Computed values

Within r²SCAN+U, red bronze KMo3O9 [C2/m] is found to have a total magnetic moment per atom of 0.00 μ_B/atom.
CsNaOs2O8 [P-3m1] was studied in DFT-r2SCAN, where its total magnetic moment per atom equals 0.00 μ_B/atom.
Within DFT-r2SCAN, InAm2NbO7 [Imma] is found to have a total magnetic moment per atom of 1.09 μ_B/atom.
La3Al2Sn2 [Immm] was studied in DFT-r2SCAN, where its total magnetic moment per atom equals 0.00 μ_B/atom.
Within DFT-r2SCAN, CaNbSi2O7 [C2] is found to have a total magnetic moment per atom of 0.09 μ_B/atom.
MnSnSe3 [P21/m] was studied in r²SCAN+rVV10, where its total magnetic moment per atom equals 0.00 μ_B/atom.
Within DFT-r2SCAN, TiV2Se4 [Fdd2] is found to have a total magnetic moment per atom of 0.00 μ_B/atom.
TiMn2Ga [P4/mmm] was studied in TM (remark: doubtful), where its total magnetic moment per atom equals 0.74 μ_B/atom.